When the (0001) surface of rhombohedral In2SnBr6 in No. 146 is calculated with HSE06, as a correction to r2SCAN+rVV10, the surface HSE06 ionization potential is 6.54 eV and the EA (HSE06, most stable surface) is 3.94 eV.

When the (001) surface of orthorhombic CdSnAsP in No. 24 is calculated with HSE06, as a correction to r2SCAN+rVV10 (remark: about 0.5 eV less on a face of like energy), the surface HSE06 ionization potential is 5.30 eV and the EA (HSE06, most stable surface) is 4.39 eV.

We ran HSE06, as a correction to r2SCAN+rVV10 on the (110) surface of triclinic Bi4O7 in No. 2 and found that its surface HSE06 ionization potential is 5.28 eV and its EA (HSE06, most stable surface) is 3.10 eV.

We ran HSE06, as a correction to r2SCAN+rVV10 on the (001) surface of stannite-type Cu2ZnSiTe4 (remark: edges about 0.3 eV deeper on a face of like energy) and found that its surface HSE06 ionization potential is 4.77 eV and its EA (HSE06, most stable surface) is 3.74 eV.

We ran HSE06, as a correction to r2SCAN+rVV10 on the (110) surface of chalcopyrite lithium gallium ditelluride and found that its surface HSE06 ionization potential is 5.85 eV and its EA (HSE06, most stable surface) is 3.43 eV.

We ran HSE06, as a correction to r2SCAN+rVV10 on the (010) surface of Te2SO7 in Pmn21 and found that its surface HSE06 ionization potential is 9.18 eV and its surface EA (HSE06) is 4.16 eV.

We ran HSE06, as a correction to r2SCAN+rVV10 on the (001) surface of Rb4AsBr3 in P21 (remark: from the mean of two faces 0.6 eV apart; about 0.4 eV more on a face of like energy) and found that its surface HSE06 ionization potential is 2.46 eV and its surface EA (HSE06) is 1.13 eV.

When the (011) surface of orthorhombic Pb2UO5 in No. 71 is calculated with HSE06, as a correction to r2SCAN+rVV10, the surface HSE06 ionization potential is 6.25 eV and the surface EA (HSE06) is 3.05 eV.

When the (010) surface of monoclinic Al5As3S3 in No. 8 is calculated with HSE06, as a correction to r2SCAN+rVV10, the surface HSE06 ionization potential is 6.30 eV and the EA (HSE06, most stable surface) is 3.97 eV.